DFT results

r2SCAN+rVV10 predicts that In3Bi (Immm) has a unit-cell volume of 220.7 Å³ and a number of atoms in the cell of 8.

DFT (PBEsol) gives Au<sub>2</sub>CuAlTe<sub>4</sub> (C2) a unit cell volume of 451.9 Å³, a number of atoms in the cell of 16 and a volume per atom of 28.24 Å³.

SevenNet-l3i5 (machine-learned potential) predicts that Y6SbO12 (R-3) has a cell volume V (hexagonal axes) of 800.2 Å³ and a number of atoms in the cell of 57.

PET-OMAD-S (machine-learned potential) predicts that GaAl<sub>7</sub>P<sub>2</sub>As<sub>6</sub> (Pm) has a unit cell volume (16 atoms) of 355.7 Å³.

DFT (PBEsol) gives tetragonal SrTiO<sub>3</sub> (I4/mcm) a cell volume V (Z = 4) of 236.5 Å³.

r2SCAN meta-GGA predicts that FeNi (R-3m) has a unit cell volume (hexagonal axes, Z = 3) of 67.26 Å³ and a volume per atom of 11.21 Å³.

r2SCAN+U predicts that Cu<sub>2</sub>Ta<sub>4</sub>O<sub>11</sub> (P1) has a cell volume of 208.8 Å³ and a number of atoms in the cell of 17.

r2SCAN meta-GGA gives LiSi<sub>2</sub>As<sub>3</sub> (Imm2) a unit cell volume (12 atoms) of 258.1 Å³.

r2SCAN+rVV10 predicts that Sr<sub>2</sub>RuPbC<sub>24</sub>H<sub>24</sub>Cl<sub>8</sub> (P-1) has a unit-cell volume (Z = 1) of 685.8 Å³.

PET-OMat-S (machine-learned potential) predicts that Cu<sub>3</sub>Au<sub>2</sub>AgPb<sub>2</sub> (Amm2) has a unit cell volume of 311.2 Å³ and a number of atoms in the cell of 16.

r2SCAN+D3(BJ) predicts that AuGaTe<sub>2</sub> (I-42d) has a volume of the unit cell of 471.6 Å³ and a number of atoms in the cell of 16.

r2SCAN+rVV10 predicts that Ba<sub>3</sub>ThSe<sub>7</sub> (Imm2) has a unit cell volume of 693.4 Å³ and a number of formula units Z of 2.

HSE06 hybrid DFT predicts that tetragonal scheelite BiVO<sub>4</sub> (I4<sub>1</sub>/a) has a conventional cell volume of 303.8 Å³ and a number of atoms in the cell of 24.

r2SCAN meta-GGA predicts that delafossite AgAlO2 (R-3m) has a unit cell volume (hexagonal axes) of 132.0 Å³, a number of formula units Z of 3 and a volume per atom of 11.00 Å³.

r2SCAN meta-GGA predicts that CaPd<sub>4</sub>Au<sub>8</sub> (I4/mmm) has a unit cell volume of 472.2 Å³ and a number of formula units Z of 2.

DFT-LDA gives ScAl<sub>6</sub>GaN<sub>8</sub> (P3m1) a cell volume V (16 atoms) of 173.3 Å³.

r2SCAN meta-GGA gives B5P2Bi2Sb (R3m) a volume of the unit cell (hexagonal axes) of 491.5 Å³ and a number of formula units Z of 3.

r2SCAN+rVV10 gives EuZnSbF (P4/nmm) a unit-cell volume of 166.4 Å³ and a number of formula units Z of 2.

PET-OMAD-S (machine-learned potential) predicts that Ta3Ru (Fm-3m) has a cell volume of 261.9 Å³ and a number of formula units Z of 4.

r2SCAN+rVV10 predicts that RbBF<sub>4</sub> (F-43m) has a unit cell volume (24 atoms) of 382.3 Å³ and a volume per atom of 15.93 Å³.

r2SCAN meta-GGA gives Ca<sub>2</sub>Sc<sub>2</sub>O<sub>5</sub> (P-1) a volume of the conventional unit cell of 241.9 Å³ and a number of atoms in the cell of 18.

SevenNet-l3i5 (machine-learned potential) predicts that cubic PbZrO3 (Pm-3m) has a volume of the conventional unit cell of 74.61 Å³ and a number of formula units Z of 1.

DFT-LDA gives La<sub>2</sub>CoGe (R3m) a unit cell volume (hexagonal axes, 12 atoms) of 319.3 Å³.

PET-OMat-S (machine-learned potential) gives Ba2ZnOsO6 (Fm-3m) a conventional cell volume of 551.4 Å³ and a number of formula units Z of 4.